rhombohedral Co2Ge3Se3 (R-3); r2SCAN; average volume of cobalt atoms by Bader partitioning: 11.9 Å3; average volume of germanium atoms by Bader partitioning: 17.1 Å3; average volume of selenium atoms by Bader partitioning: 22.4 Å3